At the r2SCAN+rVV10 with HSE06 band edges level, the Cd<sub>Cs</sub> defect in caesium cadmium bromide (P6<sub>3</sub>/mmc, #194) shows a zero phonon line (hole capture at charge 0) of 2.33 eV, a relaxation energy (hole capture at charge 0) of 1.18 eV, a mean phonon energy (hole capture at charge 0) of 12 meV, a lower bound on the Huang Rhys factor (hole capture at charge 0) of 97.7, a classical barrier to nonradiative capture (hole capture at charge 0) of 0.28 eV and an emission peak if radiative (hole capture at charge 0) of 1.15 eV. At the r2SCAN with HSE06 band edges level, interstitial Li in Cs3ZnH5 (I4/mcm) (remark: further charges may be stable) shows a zero phonon line (hole capture at charge 0) of 3.32 eV, a relaxation energy (hole capture at charge 0) of 1.88 eV, an emission peak if radiative (hole capture at charge 0) of 1.44 eV and an emission width at 300 K (hole capture at charge 0) of 0.78 eV. At the r2SCAN with HSE06 band edges level, Zn vacancy in CdZnS2 (Pna21) shows a zero phonon line (electron capture at charge -1) of 1.42 eV, a relaxation energy (electron capture at charge -1) of 0.44 eV, a mean phonon energy (electron capture at charge -1) of 21 meV, a lower bound on the Huang Rhys factor (electron capture at charge -1) of 20.6, a classical barrier to nonradiative capture (electron capture at charge -1) of 0.55 eV and an emission peak if radiative (electron capture at charge -1) of 0.98 eV. At the r2SCAN with HSE06 band edges level, the Va<sub>Y</sub> defect in alpha-yttrium sulfide fluoride (P4/nmm, #129) (remark: further charges may be stable) shows a zero phonon line (electron capture at charge -2) of 1.10 eV, a relaxation energy (electron capture at charge -2) of 0.61 eV, a mean phonon energy (electron capture at charge -2) of 34 meV, a lower bound on the Huang Rhys factor (electron capture at charge -2) of 17.8, a classical barrier to nonradiative capture (electron capture at charge -2) of 0.10 eV and an emission peak if radiative (electron capture at charge -2) of 0.49 eV. At the r2SCAN+rVV10 with HSE06 band edges level, the Te<sub>Hg</sub> defect in ordered Hg<sub>0.125</sub>Cd<sub>0.875</sub>Te (F-43m, #216) (remark: further charges may be stable) shows a zero phonon line (electron capture at charge +1) of 0.88 eV, a relaxation energy (electron capture at charge +1) of 0.34 eV, a mean phonon energy (electron capture at charge +1) of 14 meV, a lower bound on the Huang Rhys factor (electron capture at charge +1) of 24.4, a classical barrier to nonradiative capture (electron capture at charge +1) of 0.22 eV and an emission peak if radiative (electron capture at charge +1) of 0.54 eV. At the r2SCAN+rVV10 with HSE06 band edges level, the F<sub>Se</sub> defect in ordered Cd<sub>0.5</sub>Zn<sub>0.5</sub>Se (P3m1, #156) (1b site (1/3, 2/3, 0.85)) shows a zero phonon line (hole capture at charge -1) of 1.06 eV, a relaxation energy (hole capture at charge -1) of 0.52 eV, a mean phonon energy (hole capture at charge -1) of 21 meV, a lower bound on the Huang Rhys factor (hole capture at charge -1) of 24.9, a classical barrier to nonradiative capture (hole capture at charge -1) of 0.14 eV and an emission peak if radiative (hole capture at charge -1) of 0.55 eV. According to r2SCAN with HSE06 band edges, the Cl<sub>O</sub> defect in Ba<sub>2</sub>Y(CO<sub>3</sub>)<sub>2</sub>F<sub>3</sub> (Pbcn, #60) (8d site (0.09, 0.48, 0.89)) (remark: further charges may be stable) has a zero phonon line (hole capture at charge -1) of 3.96 eV, a relaxation energy (hole capture at charge -1) of 1.95 eV, a mean phonon energy (hole capture at charge -1) of 89 meV, a classical barrier to nonradiative capture (hole capture at charge -1) of 0.52 eV, an emission peak if radiative (hole capture at charge -1) of 2.01 eV and an emission width at 300 K (hole capture at charge -1) of 1.01 eV. At the r2SCAN+rVV10 with HSE06 band edges level, the Sb<sub>Sn</sub> defect in Ag<sub>2</sub>CdSnSeS<sub>3</sub> (Cm, #8) shows a zero phonon line (hole capture at charge 0) of 0.81 eV, a relaxation energy (hole capture at charge 0) of 0.29 eV, a mean phonon energy (hole capture at charge 0) of 29 meV, a lower bound on the Huang Rhys factor (hole capture at charge 0) of 10.0, a classical barrier to nonradiative capture (hole capture at charge 0) of 0.23 eV and an emission peak if radiative (hole capture at charge 0) of 0.52 eV. At the r2SCAN+rVV10 with HSE06 band edges level, As on Se's site in Sr2Si2Se5 (P21/c) (site 4e at 0.09 0.08 0.94) shows a zero phonon line (electron capture at charge 0) of 1.91 eV, a relaxation energy (electron capture at charge 0) of 0.43 eV, a mean phonon energy (electron capture at charge 0) of 29 meV, a lower bound on the Huang Rhys factor (electron capture at charge 0) of 14.7, a classical barrier to nonradiative capture (electron capture at charge 0) of 1.26 eV and an emission peak if radiative (electron capture at charge 0) of 1.48 eV. According to r2SCAN with HSE06 band edges, the Ce<sub>Ba</sub> defect in BaSiN<sub>2</sub> (Cmce, #64) has a zero phonon line (hole capture at charge 0) of 2.98 eV, a relaxation energy (hole capture at charge 0) of 0.52 eV, a mean phonon energy (hole capture at charge 0) of 61 meV, a lower bound on the Huang Rhys factor (hole capture at charge 0) of 8.6, a classical barrier to nonradiative capture (hole capture at charge 0) of 2.89 eV and an emission peak if radiative (hole capture at charge 0) of 2.46 eV. At the r2SCAN with HSE06 band edges level, the H<sub>i</sub> defect in Lu<sub>6</sub>WO<sub>12</sub> (R-3, #148) shows a zero phonon line (hole capture at charge 0) of 3.29 eV, a relaxation energy (hole capture at charge 0) of 0.89 eV, a mean phonon energy (hole capture at charge 0) of 74 meV, a lower bound on the Huang Rhys factor (hole capture at charge 0) of 12.1, a classical barrier to nonradiative capture (hole capture at charge 0) of 1.60 eV and an emission peak if radiative (hole capture at charge 0) of 2.39 eV. At the r2SCAN with HSE06 band edges level, an Er substitutional on Te in SnTe3O8 (Ia-3) (remark: further charges may be stable) shows a zero phonon line (electron capture at charge 0) of 3.19 eV, a relaxation energy (electron capture at charge 0) of 1.42 eV, a mean phonon energy (electron capture at charge 0) of 41 meV, a lower bound on the Huang Rhys factor (electron capture at charge 0) of 34.5, a classical barrier to nonradiative capture (electron capture at charge 0) of 0.55 eV and an emission peak if radiative (electron capture at charge 0) of 1.77 eV. At the r2SCAN with HSE06 band edges level, the Sr<sub>Y</sub> defect in strontium yttrium oxide (Cmcm, #63) (remark: further charges may be stable) shows a zero phonon line (electron capture at charge 0) of 3.62 eV, a relaxation energy (electron capture at charge 0) of 1.00 eV, a mean phonon energy (electron capture at charge 0) of 46 meV, a lower bound on the Huang Rhys factor (electron capture at charge 0) of 21.4, a classical barrier to nonradiative capture (electron capture at charge 0) of 1.73 eV and an emission peak if radiative (electron capture at charge 0) of 2.63 eV. According to r2SCAN with HSE06 band edges, the W<sub>At</sub> defect in GeAt<sub>4</sub>O<sub>12</sub> (P-1, #2) (Wyckoff position 2i (0.49, 0.78, 0.73)) has a zero phonon line (hole capture at charge -1) of 1.87 eV, a relaxation energy (hole capture at charge -1) of 0.82 eV, a mean phonon energy (hole capture at charge -1) of 47 meV, a lower bound on the Huang Rhys factor (hole capture at charge -1) of 17.5, a classical barrier to nonradiative capture (hole capture at charge -1) of 0.34 eV and an emission peak if radiative (hole capture at charge -1) of 1.05 eV. According to HSE06, the S<sub>O</sub> defect in CaNb<sub>2</sub>O<sub>4</sub> (Pbcm, #57) (Wyck. 4d, x/a = 0.49, y/b = 0.64, z/c = 0.25) has a zero phonon line (hole capture at charge -1) of 1.88 eV, a relaxation energy (hole capture at charge -1) of 0.23 eV, a mean phonon energy (hole capture at charge -1) of 57 meV, a lower bound on the Huang Rhys factor (hole capture at charge -1) of 4.1, a classical barrier to nonradiative capture (hole capture at charge -1) of 2.94 eV and an emission peak if radiative (hole capture at charge -1) of 1.65 eV. According to r2SCAN with HSE06 band edges, the F<sub>S</sub> defect in CdBeS<sub>2</sub> (I-42d, #122) (remark: further charges may be stable) has a zero phonon line (hole capture at charge -1) of 2.22 eV, a relaxation energy (hole capture at charge -1) of 0.54 eV, a mean phonon energy (hole capture at charge -1) of 32 meV, a lower bound on the Huang Rhys factor (hole capture at charge -1) of 16.8, a classical barrier to nonradiative capture (hole capture at charge -1) of 1.31 eV and an emission peak if radiative (hole capture at charge -1) of 1.68 eV. According to r2SCAN+rVV10 with HSE06 band edges, the N<sub>S</sub> defect in CsSmSiS<sub>4</sub> (P2<sub>1</sub>2<sub>1</sub>2<sub>1</sub>, #19) (site at 0.11 0.25 0.85, multiplicity 4, Wyckoff letter a) has a zero phonon line (electron capture at charge 0) of 2.61 eV, a relaxation energy (electron capture at charge 0) of 0.85 eV, a mean phonon energy (electron capture at charge 0) of 36 meV, a lower bound on the Huang Rhys factor (electron capture at charge 0) of 23.8, a classical barrier to nonradiative capture (electron capture at charge 0) of 0.90 eV and an emission peak if radiative (electron capture at charge 0) of 1.76 eV. According to r2SCAN with HSE06 band edges, the N<sub>O</sub> defect in aluminium vanadate (C2/m, #12) (Wyckoff position 4i (0.14, 0, 0.01)) (remark: further charges may be stable) has a zero phonon line (electron capture at charge 0) of 1.98 eV, a relaxation energy (electron capture at charge 0) of 1.00 eV, a mean phonon energy (electron capture at charge 0) of 84 meV, a lower bound on the Huang Rhys factor (electron capture at charge 0) of 11.9, a classical barrier to nonradiative capture (electron capture at charge 0) of 0.24 eV and an emission peak if radiative (electron capture at charge 0) of 0.98 eV. At the r2SCAN+rVV10 with HSE06 band edges level, the Pm<sub>Cd</sub> defect in CdAlSbTe (R3m, #160) (remark: further charges may be stable) shows a zero phonon line (hole capture at charge -1) of 1.60 eV, a relaxation energy (hole capture at charge -1) of 0.58 eV, an emission peak if radiative (hole capture at charge -1) of 1.01 eV and an emission width at 300 K (hole capture at charge -1) of 0.41 eV. At the r2SCAN with HSE06 band edges level, the O<sub>S</sub> defect in ternary skutterudite Ge<sub>3</sub>Ir<sub>2</sub>S<sub>3</sub> (Wyckoff position 18f (0.03, 0.19, 0.83)) shows a zero phonon line (hole capture at charge -1) of 1.25 eV, a relaxation energy (hole capture at charge -1) of 0.38 eV, a mean phonon energy (hole capture at charge -1) of 24 meV, a lower bound on the Huang Rhys factor (hole capture at charge -1) of 15.9, a classical barrier to nonradiative capture (hole capture at charge -1) of 0.50 eV and an emission peak if radiative (hole capture at charge -1) of 0.87 eV. According to r2SCAN with HSE06 band edges, a vanadium atom occupying a Ti lattice site in TiGe<sub>2</sub>O<sub>6</sub> (C2/c, #15) (remark: further charges may be stable) has a zero phonon line (hole capture at charge 0) of 2.71 eV, a relaxation energy (hole capture at charge 0) of 1.13 eV, a mean phonon energy (hole capture at charge 0) of 63 meV, an emission peak if radiative (hole capture at charge 0) of 1.57 eV and an emission width at 300 K (hole capture at charge 0) of 0.69 eV. According to r2SCAN with HSE06 band edges, the Co<sub>i</sub> defect in tungsten(VI) oxide (P2<sub>1</sub>/c, #14) (remark: further charges may be stable) has a zero phonon line (electron capture at charge +3) of 1.78 eV, a relaxation energy (electron capture at charge +3) of 0.77 eV, a mean phonon energy (electron capture at charge +3) of 64 meV, a lower bound on the Huang Rhys factor (electron capture at charge +3) of 12.1 and an emission peak if radiative (electron capture at charge +3) of 1.01 eV. At the r2SCAN with HSE06 band edges level, Si vacancy in MgBeSi2P4 (I-4) (site 2d at 0 0.5 0.75) shows a zero phonon line (electron capture at charge +1) of 1.31 eV, a relaxation energy (electron capture at charge +1) of 0.37 eV, a mean phonon energy (electron capture at charge +1) of 37 meV, a lower bound on the Huang Rhys factor (electron capture at charge +1) of 10.1, a classical barrier to nonradiative capture (electron capture at charge +1) of 0.59 eV and an emission peak if radiative (electron capture at charge +1) of 0.93 eV. At the r2SCAN with HSE06 band edges level, the F<sub>O</sub> defect in monoclinic strontium metaniobate (on the 4e position, fractional coordinates 0.25, 0.14, 0.37) (remark: further charges may be stable) shows a zero phonon line (hole capture at charge 0) of 4.08 eV, a relaxation energy (hole capture at charge 0) of 0.54 eV, a mean phonon energy (hole capture at charge 0) of 80 meV, a lower bound on the Huang Rhys factor (hole capture at charge 0) of 6.7, a classical barrier to nonradiative capture (hole capture at charge 0) of 5.80 eV and an emission peak if radiative (hole capture at charge 0) of 3.54 eV. At the r2SCAN with HSE06 band edges level, the Zn<sub>i</sub> defect in β-zinc diphosphate (C2/m, #12) (remark: further charges may be stable) shows a zero phonon line (hole capture at charge 0) of 4.05 eV, a relaxation energy (hole capture at charge 0) of 1.49 eV, a mean phonon energy (hole capture at charge 0) of 57 meV, a lower bound on the Huang Rhys factor (hole capture at charge 0) of 26.1, a classical barrier to nonradiative capture (hole capture at charge 0) of 1.09 eV and an emission peak if radiative (hole capture at charge 0) of 2.55 eV. At the r2SCAN+rVV10 with HSE06 band edges level, the Va<sub>Cs</sub> defect in CsLiHgS<sub>2</sub> (Cmme, #67) (remark: further charges may be stable) shows a zero phonon line (electron capture at charge 0) of 2.74 eV, a relaxation energy (electron capture at charge 0) of 0.95 eV, a mean phonon energy (electron capture at charge 0) of 26 meV, a lower bound on the Huang Rhys factor (electron capture at charge 0) of 36.5, a classical barrier to nonradiative capture (electron capture at charge 0) of 0.84 eV and an emission peak if radiative (electron capture at charge 0) of 1.79 eV. At the r2SCAN+rVV10 with HSE06 band edges level, the N<sub>Te</sub> defect in BaAgTeF (P4/nmm, #129) (remark: further charges may be stable) shows a zero phonon line (electron capture at charge 0) of 1.70 eV, a relaxation energy (electron capture at charge 0) of 0.49 eV, a mean phonon energy (electron capture at charge 0) of 13 meV, a lower bound on the Huang Rhys factor (electron capture at charge 0) of 37.8, a classical barrier to nonradiative capture (electron capture at charge 0) of 0.75 eV and an emission peak if radiative (electron capture at charge 0) of 1.21 eV. At the r2SCAN with HSE06 band edges level, Mn on Sn's site in AgSnO(AsO4) (C2/c) (remark: further charges may be stable) shows a zero phonon line (hole capture at charge -1) of 1.38 eV. At the r2SCAN with HSE06 band edges level, Se on S's site in Li4P2S6 (P-3m1) (site 6i at 0.23 0.77 0.24) (remark: further charges may be stable) shows a zero phonon line (electron capture at charge +1) of 3.42 eV, a relaxation energy (electron capture at charge +1) of 0.53 eV, a mean phonon energy (electron capture at charge +1) of 47 meV, a lower bound on the Huang Rhys factor (electron capture at charge +1) of 11.3, a classical barrier to nonradiative capture (electron capture at charge +1) of 3.92 eV and an emission peak if radiative (electron capture at charge +1) of 2.89 eV. At the r2SCAN+rVV10 with HSE06 band edges level, the Nb<sub>Ag</sub> defect in Ag<sub>3</sub>NbSe<sub>2</sub>S<sub>2</sub> (Cmm2, #35) (site at 0 0 0, multiplicity 2, Wyckoff letter a) (remark: further charges may be stable) shows a zero phonon line (electron capture at charge +1) of 1.50 eV, a relaxation energy (electron capture at charge +1) of 0.04 eV, an emission peak if radiative (electron capture at charge +1) of 1.46 eV and an emission width at 300 K (electron capture at charge +1) of 0.11 eV. According to r2SCAN with HSE06 band edges, the O<sub>i</sub> defect in cubic indium(III) oxide has a zero phonon line (electron capture at charge +1) of 1.60 eV, a relaxation energy (electron capture at charge +1) of 0.82 eV, a mean phonon energy (electron capture at charge +1) of 67 meV, a lower bound on the Huang Rhys factor (electron capture at charge +1) of 12.3 and an emission peak if radiative (electron capture at charge +1) of 0.78 eV. At the r2SCAN+rVV10 with HSE06 band edges level, the Va<sub>Se</sub> defect in Rb<sub>2</sub>CuTaSe<sub>4</sub> (Fddd, #70) (remark: further charges may be stable) shows a zero phonon line (electron capture at charge +1) of 1.94 eV, a relaxation energy (electron capture at charge +1) of 0.61 eV, a mean phonon energy (electron capture at charge +1) of 10 meV, a lower bound on the Huang Rhys factor (electron capture at charge +1) of 58.4, a classical barrier to nonradiative capture (electron capture at charge +1) of 0.73 eV and an emission peak if radiative (electron capture at charge +1) of 1.33 eV.